Simulation summary

PBEsol+SOC run on MgFeCu2N (space group P4/mmm) finished: net magnetic moment = 0.00 μB/atom
r2SCAN+rVV10 run on Rb6Ba4Cu12Se13 (space group Im-3) finished: energy above hull = 26 meV/atom, cohesive energy = 3.82 eV/atom, density = 5.40 g/cm³